First-principles data

| Compound | Space group | Method | Result |
|---|---|---|---|
| tetragonal AmRa2S6 | #137 | hybrid DFT (HSE06) | calculated direct gap E_g^dir 0.90 eV |
| orthorhombic Ni3Ba2N2 | #41 | r2SCAN, from the Fermi surface | average plasma frequency ω_p 2.13 eV |
| hexagonal Al9NiLa | #194 | DFT (r2SCAN) | Al 3p orbital occupancy per atom 2.1; occupied Al 3p band centre relative to E_F -3.98 eV |
| orthorhombic Th2MnN3 | #71 | DFT (r2SCAN) | Mn-3d N(E_F) per eV per Mn atom 0.60; Th-6d N(E_F) per eV per Th atom 0.21; Th-5f N(E_F) per eV per Th atom 0.15; N-2p N(E_F) per eV per N atom 0.037 |